crystal & symmetry & case & theory & remark & result \\
\hline
Sr3YSn6 & R-3c & - & DFT-r2SCAN & - & mean Bader charge (Sr) 1.35 e; mean Bader charge (Y) 1.56 e; mean Bader charge (Sn) -0.93 e \\
amorphous Al–Hf–Sc–O (23.7 at.% Al, 9.2 at.% Hf, 5.3 at.% Sc and 61.8 at.% O) & - & - & r²SCAN+rVV10 & a learned potential made the glass; this method failed its lab check; its conductivities tend to be low & Allen-Feldman thermal conductivity at 300 K 1.07 W/(m K); thermal diffusivity at 300 K 0.426 mm²/s \\
BaAgBiSe3 & P21/m & electrons & r²SCAN with spin–orbit coupling & The undoped crystal's own electrons and holes change the coefficient by 10 μV/K or more up to 10¹⁸ per cm³ at 600 K and up to 10¹⁹ at 900 K, and the second set's often at heavier doping and lower temperature too. Those values hang on the gap, and on giving electrons and holes the same relaxation time. r2SCAN usually makes a gap too narrow. HSE06 gives these bands a gap of 1.00 eV & Seebeck coefficient at 300 K (doping 1e+18 per cm³) -449 μV/K; Seebeck coefficient at 300 K (doping 1e+19 per cm³) -255 μV/K; Seebeck coefficient at 300 K (doping 1e+20 per cm³) -82 μV/K; Seebeck coefficient at 300 K (doping 1e+21 per cm³) -6 μV/K \\
ferroelectric lithium niobate & - & H_O & DFT-HSE06 & further charges may be stable & zero phonon line (hole capture at charge 0) 4.14 eV; relaxation energy (hole capture at charge 0) 0.98 eV; mean phonon energy (hole capture at charge 0) 90 meV; lower bound on the Huang Rhys factor (hole capture at charge 0) 10.9; classical barrier to nonradiative capture (hole capture at charge 0) 2.57 eV; emission peak if radiative (hole capture at charge 0) 3.17 eV \\
calcium hydride fluoride (CaHF) & F-43m & - & DFT-HSE06 & - & theoretical band gap 6.2 eV \\
film of monoclinic As2Te3(201) on tetragonal InGaAs2(100) [zincblende (110)] & - & - & r²SCAN+rVV10 & - & work of separation 0.31 J/m²; shortest distance across 3.04 Å; interface dipole -0.36 eV \\
C8H18N2Te4 & C2/m & - & mBEEF & - & theoretical band gap 1.0 eV \\
Ag2AlBSe4 & I-4 & - & DFT-PBEsol & - & lowest optical phonon at the zone centre (negative if imaginary) 21.50 cm⁻¹; mean lattice thermal conductivity at 300 K 0.856 W/(m K); lattice thermal conductivity along the c axis at 300 K 0.725 W/(m K); mean lattice thermal conductivity at 300 K with a single isotope of each element 0.867 W/(m K) \\
La2Pd2Au3 & C2/m & - & DFT (LDA) & doubtful: it includes the strain energy of another functional's geometry & energy of formation -0.7 eV/atom \\
Ta5N6 & P63/mcm & - & Eliashberg theory (on r²SCAN's linear response, with PBEsol's spin-orbit correction) & - & Sommerfeld coefficient γ in r2SCAN, with any correction for spin-orbit coupling 20.34 mJ/(mol K²); superconducting temperature by anisotropic Eliashberg theory in r2SCAN, with any correction for spin-orbit coupling 19.5 K; electron-phonon coupling λ 1.21; superconducting temperature by isotropic Eliashberg theory 18.5 K; spread of the superconducting gap over the Fermi surface in r2SCAN, with any correction for spin-orbit coupling 13 %; London penetration depth without defects in r2SCAN, with any correction for spin-orbit coupling 101 nm \\
Cu2MnTi3Se8 & R-3m & - & DFT-r2SCAN & - & electrons per atom (filled shells, Cu 3d) 9.7; band centre from the Fermi level (filled shells, Cu 3d) -2.42 eV; electrons per atom (filled shells, Mn 3d) 5.3; band centre from the Fermi level (filled shells, Mn 3d) -3.43 eV; electrons per atom (filled shells, Ti 3d) 2.6; band centre from the Fermi level (filled shells, Ti 3d) -2.90 eV \\
WIr & P2/m & - & DFT-PBEsol & - & bulk modulus 349 GPa \\
CdZnGe2As4 & I-4 & holes & HSE06 with spin–orbit coupling & - & highest power factor over relaxation time (with a coefficient of at least 100 microvolt per K, 300 K) 6.0 ×10¹⁰ W/(m K² s); highest power factor over relaxation time (with a coefficient of at least 100 microvolt per K, 600 K) 27 ×10¹⁰ W/(m K² s) \\
Y2PdPt3Ga4 & P-4m2 & - & DFT-r2SCAN & - & absorption of a small sphere in water (400 to 700 nm) 24 μm²/μm³; absorption of a small sphere in water (700 to 1350 nm) 4.9 μm²/μm³ \\
Cs2ZrSnTe4 & P2/m & - & r²SCAN+rVV10 & - & net moment 0.0 μB/atom \\
Sr2OIBr & C2/m & - & r²SCAN+rVV10 shifted to the HSE06 gap & - & refractive index at long wavelengths 1.79; electronic permittivity 3.21; refractive index at 589 nm 1.83; birefringence at long wavelengths 0.018; birefringence at 589 nm 0.020; Abbe number 31 \\